Computed values

Task: estimate the r2SCAN's bands fitted to HSE06's (with spin-orbit coupling) result for BiTeI (bismuth tellurium iodide) (P3m1, #156) (temperature: 600, bands: hse06, doping: 20).
Answer: HSE06+SOC band gap of the bands used (negative for band overlap) 0.45 eV